1. ferroelectric LiTaO3 (R3c), -0.8% biaxial strain in the (10-10) plane: DFT (PBEsol) lowest q = 0 optical phonon frequency ν_opt (minus sign if imaginary) 139.1 cm-1, relative permittivity ε_r (electronic contribution, averaged over directions) 5.117, orientationally averaged refractive index in the long-wavelength limit 2.262; vs experiment: unstrained LiTaO3 (R3c): electronic permittivity = 4.497 (single crystal, in the basal plane, 300 K, polarized infrared reflectivity), refractive index = 2.175 (single crystal, at 589 nm)